{"compound": "β-MnS", "space_group": "F-43m", "method": "hybrid HSE06, quasi-harmonic to first order, at constant pressure, with the electrons' part, if any", "heat capacity at constant pressure at 300 K by HSE06 [J/(mol K)]": 45.6, "expt.": "MnS (α, Fm-3m): heat capacity 50 J/(mol K) (298.15 K)"}
{"compound": "MnO3Zn", "space_group": "R-3", "method": "hybrid HSE06, quasi-harmonic to first order, at constant pressure, with the electrons' part, if any", "heat capacity at constant pressure at 300 K by HSE06 [J/(mol K)]": 92.5}